Simulation summary

With r²SCAN, we obtain for SrS4 in P2/m (remark: doubtful) a DOS within ~0.2 eV of EF of 0.427 states/eV per atom. Calculations on SrCd2F6 in P-31m with HSE06 yield a calculated Eg^dir of 6.47 eV and a calculated band gap with SOC of 6.15 eV. With r²SCAN, we obtain for Pb2Cu(BO3)2 in P21/c a total magnetic moment per atom of 0.09 μB/atom. Calculations on Na2AuCoO4 in Cm (+0.75% (100) biaxial strain) with HSE12s yield a maximum atom-resolved spin moment of 1.846 Bohr magnetons, a strain energy Es of 0.505 meV per atom and an average of the two in-plane principal stresses (tension taken as positive) of 0.755 GPa. Calculations on Y3Mg3Ag2Au in P-62m with r²SCAN yield a formation energy of -0.43 eV per atom. Calculations on Ti4NbCo3 in P4/mmm with r²SCAN (remark: doubtful: the cells may be in different spin or electronic states, so their differences needn't come from the stated change) yield a DOS within ~0.2 eV of EF of 0.726 states/eV per atom. Calculations on α-P4S3 in Pnma with r2SCAN+rVV10 yield a cohesive energy of 3.50 eV per atom. With r²SCAN, we obtain for CuZnAs in P63mc (-4.5% (11-20) biaxial strain) a lattice parameter a of 4.047 angstrom, a c of 6.821 angstrom, a crystallographic density Dx of 6.742 g/cm³, a mean nearest-neighbor separation of 2.355 angstrom, a distance from arsenic to the closest atom in its first coordination shell of 2.349 angstrom and a largest As–ligand distance in the first coordination shell of 2.680 angstrom. Calculations on PtPbBiO6 in P312 with SevenNet-0 (machine-learned potential) (remark: without LO-TO splitting) yield a highest phonon wavenumber at q = 0 (without LO–TO splitting) of 519 cm⁻¹. Calculations on La4PdSe2S in P2/m with r2SCAN+rVV10 yield a plasma energy of 2.53 eV, a root mean square (RMS) electron velocity on the Fermi surface of 3.45 ×10⁵ m/s, a ρ0λ product of 28.6 ×10⁻¹⁶ Ω m², a minimum plasma frequency of 2.17 eV, a largest intraband plasma frequency of 2.90 eV and a product of resistivity and electron mean free path along the most favourable axis of 23.1 ×10⁻¹⁶ Ω m². With r2SCAN+rVV10, we obtain for Rb2MgCl2Br2 in I4/mmm a calculated VBM–CBM gap of 4.95 eV. Calculations on ordered Cd0.8Zn0.2Se in R3m with Stillinger-Weber (force field) (remark: without LO-TO splitting) yield a highest phonon wavenumber at q = 0 (without LO–TO splitting) of 310 cm⁻¹. With r2SCAN + SOC, we obtain for NH4BH4 in Pma2 a r2SCAN gap with SOC of 6.14 eV. With r²SCAN, we obtain for YMg3Ru in P21/m a formation energy of -0.13 eV per atom. Calculations on FrCuThS3 in Cmcm with HSE06 yield a calculated Eg^dir of 2.95 eV, a calculated band gap with SOC of 2.92 eV and a calculated minimum direct band gap with spin-orbit coupling of 2.95 eV. With r²SCAN, we obtain for BaAu3Si2 in C2/m a lightness in the CIE L*a*b* color space of 76, an a* of 3, a CIE 1976 b* coordinate of 8 and a C* value in CIELAB color space of 9. Calculations on ZnTi3N2 in P63/mmc with r²SCAN yield a real part ε1 of the complex permittivity for 633 nm light of -0.22 and an imaginary part of the dielectric constant at a wavelength of 633 nm of 19. With r2SCAN with HSE06 band edges, we obtain for bromine-site chlorine in Cu3P4S3Br3 in Pnma (Wyckoff 8d, x = 0.2, y = 0.05, z = 0.84, at equilibrium with the competing phases the host would decompose into) a defect formation energy E^f for a mid-gap Fermi level of 0.26 eV. Calculations on F-43m GaSb(110) on I-42d AgInSe2(110) with r2SCAN+rVV10 with dielectric-dependent hybrid r2SCAN band edges (remark: not checked against measurements) yield a barrier height for holes going from GaSb to AgInSe2 of 1.15 eV and a barrier height for electrons going from AgInSe2 to GaSb of 0.68 eV. With LDA, we obtain for HfO3 in Cmcm (+1% (010) biaxial strain) (remark: doubtful) a reciprocal of the direction-averaged inverse hole effective mass of 3.016 mₑ. With PBEsol, we obtain for LaRu2Ge2 in I4/mmm (elements: metals) a minimum anti-site pair energy of 3.16 eV. With PBEsol, we obtain for ordered Na0.5Li0.5CaCl3 in R3 ((2,2) superlattice) a formation energy of -2.20 eV per atom. Calculations on MnCoBi3 in Cmmm (shear strain of +1.8% between the [001] and [010] directions) with SOGGA11 yield a DOS within ~0.2 eV of EF of 0.657 states/eV per atom, a near-EF spin polarization of -12.30 % and a maximum atom-resolved spin moment of 3.666 Bohr magnetons. Calculations on crystalline TaTiN2/a-HfO2, interfacial oxygen 4.5 nm⁻² with r²SCAN (remark: a learned potential made the glass; this method failed its lab check) yield an effective work function of 4.830 eV.